First-principles data

## Ta₃V(PO₄)₆ (P1, triclinic)
r²SCAN+U results
magnetic moment: 0.06 μB per atom

## Zr2SnC MAX phase (P63/mmc)
PBEsol + SOC results
electron-phonon coupling strength: 0.45
relative contribution of the three lowest phonon branches to λ: 18 %
critical temperature for superconductivity: 0.89 K
anisotropic superconducting transition temperature: 1.9 K
McMillan Tc: 1.1 K
superconducting transition temperature from the Allen–Dynes formula: 1.1 K

## Y3MnO7 (C2221)
r²SCAN+U and HSE06 results
longitudinal e_max: 0.12 C/m²
max. longitudinal piezo coefficient d: 0.7 pC/N
maximum shear piezoelectric charge constant: 2.1 pC/N
magnitude of the piezoelectric charge constant under hydrostatic pressure: 0.0 pC/N
maximum g33 over all directions: 4.2 mV m/N
largest squared thickness coupling factor: 0.0 %

## AgBiSe₂ (P3̄m1, trigonal)
r²SCAN+rVV10 results
occupation n_4d per Ag atom: 9.9
occupied Ag 4d band centre relative to the VBM: -3.67 eV
occupation n_6s per Bi atom: 2.0
occupied Bi 6s band centre relative to the VBM: -10.57 eV
occupation n_6p per Bi atom: 2.4
occupation n_4p per Se atom: 4.6

## Na₂SrThSe₄ (P2/m, monoclinic)
HSE results
calculated min. direct gap: 2.72 eV
bandgap calculated with spin–orbit coupling (SOC): 2.61 eV
calculated min. direct gap (incl. SOC): 2.61 eV

## YPt₆Cu₆ (Immm, orthorhombic)
r²SCAN results
Im ε_inter at ħω = 0.5 eV: 94
Im ε_inter at ħω = 0.75 eV: 50
Im ε_inter at ħω = 1 eV: 53
Im ε_inter at ħω = 1.25 eV: 37
Im ε_inter at ħω = 1.5 eV: 28
Im ε_inter at ħω = 2 eV: 22

## Ba₃SrAg₄Se₆ (Cm, monoclinic), -0.5% biaxial strain in the (100) plane
r²SCAN results
lowest optical-branch frequency at the BZ center (negative for an imaginary mode): 37.01 cm^-1

## Cs₃KIn₂Cl₆ (C2/m, monoclinic)
r²SCAN+rVV10 shifted to the HSE06 gap results
long-wavelength refractive index: 1.77
ε_inf: 3.14
index of refraction at 589 nm: 1.82
Δn (long-wavelength limit): 0.006
birefringence at a wavelength of 589 nm: 0.001
Abbe value: 21